| formula | symmetry | case | method | remark | result | expt. |
|---|---|---|---|---|---|---|
| Zr6MnAu | I4/mmm | - | r2SCAN | - | Mn atomic magnetic moment μ(Mn) 3.59 Bohr magnetons | - |
| TiO(IO3)2 | Cmc21 | - | r²SCAN+rVV10 and r²SCAN | - | largest thickness-shear coupling k² 2.0 %; largest effective e31 of a substrate-clamped film 0.54 C/m²; highest figure of merit for piezoelectric energy harvesting 2.4 GPa | - |
| ordered Zr0.8Ti0.2In | P4/mmm | - | r2SCAN | - | heat of formation -0.39 eV atom⁻¹ | - |
| SrIrAs | P4/nmm | - | r²SCAN+rVV10 | - | calculated band gap Eg 0.00 eV | - |
| Ba2In2O5 | I-42m | - | r2SCAN | - | stiffness coefficient c11 154 GPa; stiffness coefficient c12 59.2 GPa; stiffness coefficient c13 84.5 GPa; stiffness coefficient c33 117 GPa; stiffness coefficient c44 39.0 GPa; stiffness coefficient c66 35.6 GPa | - |
| RuAsP | Pmn21 | - | r2SCAN | signs depend on the cell's orientation | nonlinear optical coefficient d33 62.1 pm/V; nonlinear optical coefficient d31 43.0 pm/V; nonlinear optical coefficient d32 15.0 pm/V | - |
| Zr5Sb3P | P63/mcm | (10-11) surface, ending in half a plane of Zr2P over ZrSb, ZrSb, ZrSb, Zr2P and Sb | r2SCAN | - | surface energy γ 1.17 J m⁻² | - |
| Mg5CdS6 (010) surface | C2/m | 5.5-Å-thick slab | HSE12 | - | surface IP 5.09 eV | - |
| Y2MnB6 | Pbam | - | r2SCAN | - | heat of formation -0.63 eV atom⁻¹ | - |
| CsCl-type GdRh | - | - | r2SCAN | - | maximum on-site magnetic moment 7.08 Bohr magnetons; volume magnetization μ0M 1.98 T; magnitude of the spin polarisation of the Fermi-level density of states 1 %; energy by which FM order is favored over the best competing order 12 meV per magnetic atom | GdRh (phase not stated): saturation moment per atom = 3.3 μB (4.2 K) |
| scheelite-type BaWO4 | I41/a | - | r2SCAN | - | self-trapped electron level depth 2.50 eV; stabilization energy due to electron self-trapping 1.01 eV | - |
| V12Al3Ge | Pmmm | neutral vanadium antisite on the Al site (site 2 of 2), 32-atom supercell | HISS | - | DOS within ~0.4 eV of EF 0.805 states/eV per atom | - |